Calculated properties

BaSrS2O8 (R-3), at 15 GPa; HSE06+BSE; binding energy of the lowest direct exciton: 1.056 eV; energy of the lowest bright exciton: 7.774 eV; refractive index at 589 nm with excitons: 1.777